First-principles data

r²SCAN and r²SCAN+rVV10 run on CsPrZnTe3 (space group Cmcm) finished: high-frequency dielectric constant ε∞ = 6.14, ionic dielectric constant = 6.09, index of refraction (n) = 2.48, optical birefringence = 0.432, below-gap reflectance = 0.181, electronic polarizability = 33.9 Å³ per formula unit
HSE06 run on triclinic Ca2AlTiSi2O9F (space group P1, No. 1) finished: high-frequency dielectric constant ε∞ = 3.10, index of refraction (n) = 1.76, optical birefringence = 0.074, below-gap reflectance = 0.076, electronic polarizability = 17.6 Å³ per formula unit
HSE06 run on monoclinic Ag2Ga2Te3Se (space group C2, No. 5) finished: high-frequency dielectric constant ε∞ = 8.41, index of refraction (n) = 2.90, optical birefringence = 0.011, below-gap reflectance = 0.237, electronic polarizability = 39.0 Å³ per formula unit
r²SCAN and r²SCAN+rVV10 run on monoclinic LiGa(NH2)4 (space group P21, No. 4) finished: high-frequency dielectric constant ε∞ = 2.68, ionic dielectric constant = 1.70, index of refraction (n) = 1.64, optical birefringence = 0.033, below-gap reflectance = 0.058, electronic polarizability = 10.1 Å³ per formula unit
r²SCAN+U and HSE06 run on MnSO3 (space group R-3) finished: high-frequency dielectric constant ε∞ = 3.08, ionic dielectric constant = 5.39, index of refraction (n) = 1.76, optical birefringence = 0.007, below-gap reflectance = 0.075, electronic polarizability = 6.33 Å³ per formula unit
HSE06 run on YMgInS4 (space group Imma) finished: high-frequency dielectric constant ε∞ = 5.47, index of refraction (n) = 2.34, optical birefringence = 0.049, below-gap reflectance = 0.161, electronic polarizability = 23.4 Å³ per formula unit
HSE06 run on rhombohedral Mg2ZrSnO6 (space group R3, No. 146) finished: high-frequency dielectric constant ε∞ = 3.68, index of refraction (n) = 1.92, optical birefringence = 0.020, below-gap reflectance = 0.099, electronic polarizability = 12.8 Å³ per formula unit
HSE06 run on triclinic SrAsO3 (space group P1, No. 1) finished: high-frequency dielectric constant ε∞ = 2.88, index of refraction (n) = 1.70, optical birefringence = 0.050, below-gap reflectance = 0.067, electronic polarizability = 7.73 Å³ per formula unit